Formula	Symmetry	Method	Mean distance from the Hf site to its 7 nearest neighbours [Å]
ordered Zr0.75Hf0.25Si	Pm	r²SCAN	2.771